{"compound": "monoclinic BaSrMg4As4", "space_group": "C2/m", "method": "DFT (PBEsol)", "remark": "doubtful", "mean electron effective mass [m_e]": 0.36}
{"compound": "cubic Ti6AlGaC", "space_group": "F-43m", "method": "r2SCAN meta-GGA", "density of states within about 0.4 eV of the Fermi level [states/eV per atom]": 0.931, "spin polarisation near the Fermi level [%]": -15.40, "largest spin moment on one atom [μB]": 0.304, "energy of mixing from Ti6Ga2C and Ti6Al2C in the Fm-3m structure [meV/atom]": 1.258}
{"compound": "monoclinic HfO2", "system": "Cr interstitial defect", "method": "HSE06 hybrid DFT", "zero phonon line (electron capture at charge +3) [eV]": 3.75, "relaxation energy (electron capture at charge +3) [eV]": 1.50, "mean phonon energy (electron capture at charge +3) [meV]": 57, "lower bound on the Huang Rhys factor (electron capture at charge +3)": 26.3, "classical barrier to nonradiative capture (electron capture at charge +3) [eV]": 0.84, "emission peak if radiative (electron capture at charge +3) [eV]": 2.25}
{"compound": "orthorhombic La3RuC3", "space_group": "Cmcm", "method": "r2SCAN meta-GGA", "mean Bader charge (La) [e]": 1.50, "mean Bader charge (Ru) [e]": 0.05, "mean Bader charge (C) [e]": -1.51}